Computed values

hexagonal close-packed iridium (Ir) / r²SCAN / distance to the convex hull 90 meV/atom / E_coh per atom 7.03 eV per atom / N(EF) 1.11 per eV per atom / bare Sommerfeld coefficient 2.62 mJ/(mol K²) / crystallographic density Dx 22.38 g/cm^3 / heat of formation with spin-orbit effects included 0.087 eV per atom [experimental value: Ir (Fm-3m): cohesive energy 665.3 kJ/mol, or 6.895 eV per atom (atomisation enthalpy), Sommerfeld coefficient 3.14 mJ/(mol K²); Ir (fcc, Fm-3m): density 22.4 g/cm³ (293 K)]
Co3NiSi8 (No. 221) / r²SCAN / distance to the convex hull 0.0 meV/atom / E_coh per atom 5.10 eV per atom / N(EF) 0.26 per eV per atom / bare Sommerfeld coefficient 7.4 mJ/(mol K²) / crystallographic density Dx 5.06 g/cm^3
LaScIr (No. 129) / r²SCAN / distance to the convex hull 8 meV/atom / E_coh per atom 5.79 eV per atom / N(EF) 1.08 per eV per atom / bare Sommerfeld coefficient 7.65 mJ/(mol K²) / crystallographic density Dx 8.73 g/cm^3 / heat of formation with spin-orbit effects included -0.763 eV per atom
Ca5GeBr12 (No. 12) / r2SCAN+rVV10 / S_vib(50 K) 139 J/(mol K) / S_vib(100 K) 333 J/(mol K) / S_vib(200 K) 599 J/(mol K) / S_vib(298 K) 770 J/(mol K) / S_vib(600 K) 1078 J/(mol K) / S_vib(1000 K) 1307 J/(mol K)
Pt4CoNi (No. 129), 2 + 2 superlattice / PBEsol+DMFT / coefficient of the T-linear term in the electronic heat capacity 69.72 mJ/(mol K²)
Pt3AgGa2 (No. 123) / r²SCAN / distance to the convex hull 73 meV/atom / E_coh per atom 4.72 eV per atom / N(EF) 0.32 per eV per atom / bare Sommerfeld coefficient 4.62 mJ/(mol K²) / crystallographic density Dx 15.15 g/cm^3 / heat of formation with spin-orbit effects included -0.420 eV per atom
WMo14Cr (P4/mmm) / r²SCAN / distance to the convex hull 39 meV/atom / E_coh per atom 5.60 eV per atom / N(EF) 0.50 per eV per atom / bare Sommerfeld coefficient 19.0 mJ/(mol K²) / crystallographic density Dx 10.61 g/cm^3 / heat of formation with spin-orbit effects included 0.039 eV per atom
Y8Si3Te4Se (No. 166) / r2SCAN+rVV10 / distance to the convex hull 0.0 meV/atom / E_coh per atom 5.36 eV per atom / N(EF) 0.27 per eV per atom / bare Sommerfeld coefficient 10.1 mJ/(mol K²) / crystallographic density Dx 5.33 g/cm^3 / heat of formation with spin-orbit effects included -1.483 eV per atom